Compound  Symmetry  Case  Theory  Maximum n-type thermoelectric figure of merit at 900 K (κL scaled from 300 K)
CsGe7P15  R3m  temperature: 300  derived from AMSET without the carriers' screening of phonons (r2SCAN's bands fitted to HSE06's, with spin-orbit coupling), and from the phonons' Boltzmann equation (r2SCAN+rVV10)  1.08
Mg6As3P  P-3m1, No. 164  temperature: 300  derived from AMSET without the carriers' screening of phonons (r2SCAN's bands fitted to HSE06's, with spin-orbit coupling), and from the phonons' Boltzmann equation (r2SCAN+rVV10)  1.89